{"compound": "SnP", "space_group": "I4mm, No. 107", "method": "PET-OMAD-S (machine-learned potential)", "mean atomic volume [Å3/atom]": 21.6}
{"compound": "Rb2K3NaF6", "space_group": "C2, No. 5", "method": "r2SCAN", "mean atomic volume [Å3/atom]": 19.7}